DFT results

When Pt6Sr2SiB in R-3m is calculated with r²SCAN, the reflectivity at 450 nm is 54 %, the reflectivity at 550 nm is 53 %, the reflectivity at 633 nm is 57 % and the reflectivity at 650 nm is 57 %.

When TaV2Ga2 intermetallic in C2/m is calculated with r²SCAN, the reflectivity at 450 nm is 52 %, the reflectivity at 550 nm is 52 %, the reflectivity at 633 nm is 55 % and the reflectivity at 650 nm is 55 %.

We ran r²SCAN on Rh2IrZn intermetallic in Cm and found that its reflectivity at 450 nm is 66 %, its reflectivity at 550 nm is 69 %, its reflectivity at 633 nm is 73 % and its reflectivity at 650 nm is 73 %.

We ran r²SCAN on BaAg3Sn intermetallic in Imma and found that its reflectivity at 450 nm is 53 %, its reflectivity at 550 nm is 56 %, its reflectivity at 633 nm is 61 % and its reflectivity at 650 nm is 61 %.

We ran r²SCAN on La2PdPtSi4 in Amm2 and found that its reflectivity at 450 nm is 45 %, its reflectivity at 550 nm is 48 %, its reflectivity at 633 nm is 52 % and its reflectivity at 650 nm is 53 %.

We ran r2SCAN+rVV10 on SnBi3 intermetallic in Pmm2 and found that its reflectivity at 450 nm is 83 %, its reflectivity at 550 nm is 83 %, its reflectivity at 633 nm is 83 % and its reflectivity at 650 nm is 82 %.

When Sr3In3Al2 intermetallic in Cmcm is calculated with r²SCAN, the reflectivity at 450 nm is 59 %, the reflectivity at 550 nm is 58 %, the reflectivity at 633 nm is 55 % and the reflectivity at 650 nm is 55 %.

When FeRuAlSi (iron ruthenium aluminum silicide) in F-43m is calculated with r²SCAN, the reflectivity at 450 nm is 37 %, the reflectivity at 550 nm is 46 %, the reflectivity at 633 nm is 44 % and the reflectivity at 650 nm is 43 %.

When CaBi2NbO8 in Cmmm is calculated with r²SCAN, the reflectivity at 450 nm is 23 %, the reflectivity at 550 nm is 20 %, the reflectivity at 633 nm is 16 % and the reflectivity at 650 nm is 15 %.

We ran r²SCAN on Zr3InN (zirconium indium nitride) in P4/mbm and found that its reflectivity at 450 nm is 49 %, its reflectivity at 550 nm is 53 %, its reflectivity at 633 nm is 51 % and its reflectivity at 650 nm is 51 %.

We ran r²SCAN on Nb3MoRu in Cmcm and found that its reflectivity at 450 nm is 63 %, its reflectivity at 550 nm is 64 %, its reflectivity at 633 nm is 63 % and its reflectivity at 650 nm is 63 %.

When Ca3Zn8 in Immm is calculated with r²SCAN, the reflectivity at 450 nm is 67 %, the reflectivity at 550 nm is 77 %, the reflectivity at 633 nm is 80 % and the reflectivity at 650 nm is 80 %.

We ran r²SCAN on CaNi2Ge2 (calcium nickel germanide) in I4/mmm and found that its reflectivity at 450 nm is 40 %, its reflectivity at 550 nm is 36 %, its reflectivity at 633 nm is 44 % and its reflectivity at 650 nm is 47 %.

When Zr2Ir3PtSi4 (zirconium iridium platinum silicide) in P-4m2 is calculated with r²SCAN, the reflectivity at 450 nm is 48 %, the reflectivity at 550 nm is 47 %, the reflectivity at 633 nm is 52 % and the reflectivity at 650 nm is 53 %.

When CaIn6 intermetallic in P4/nbm is calculated with r²SCAN, the reflectivity at 450 nm is 72 %, the reflectivity at 550 nm is 72 %, the reflectivity at 633 nm is 70 % and the reflectivity at 650 nm is 70 %.

We ran r2SCAN+rVV10 on RbNbSe3 (rubidium niobium selenide) in Cmc2_1 and found that its reflectivity at 450 nm is 31 %, its reflectivity at 550 nm is 33 %, its reflectivity at 633 nm is 37 % and its reflectivity at 650 nm is 36 %.